formula  space group  theory  layer thickness between outermost nuclei [Å]  layer spacing in the crystal [Å]  shortest contact between layers [Å]
YbSiTe3  R-3  r2SCAN+rVV10  4.02  6.98  4.01
PtTiF6  C2/m  r2SCAN+rVV10  2.90  4.13  2.81
In2Te3  Cm  r2SCAN+rVV10  7.13  10.31  3.95
NiS6F2  C2/m  r2SCAN+rVV10  3.36  5.35  2.97